First-principles data

formula & space group & functional & largest linear electro-optic coefficient [pm/V] & largest EO figure of merit n³r [pm/V] & max. EO figure of merit n³r/ε$_r$ (ε$_r$ parallel to the field) [pm/V] \\
\hline
Zn2InTaN4 & Pmn21 & r²SCAN & 1.61 & 26.0 & 2.08 \\